First-principles data

Formula	Symmetry	Functional	Result
francium bromide FrBr$_2$	I4/mmm, tetragonal	r2SCAN+rVV10	volume of the unit cell 532.7 Å³; number of atoms in the cell 12
Sr$_3$Zn$_3$Bi$_2$AsH$_3$	R3, rhombohedral	DFT-HSE06	unit cell volume (hexagonal axes, Z = 3) 770.5 Å³